Calculated properties

Task: estimate the LDA result for LiAlSiS4 (I-4).
Answer: reflectance at a wavelength of 58.4 nm from time-dependent density functional theory 8.5 %, reflectance at a wavelength of 30.4 nm from time-dependent density functional theory 0.20 %, TDDFT absorption depth at 58.4 nm 22.6 nm and TDDFT absorption depth at 30.4 nm 380.7 nm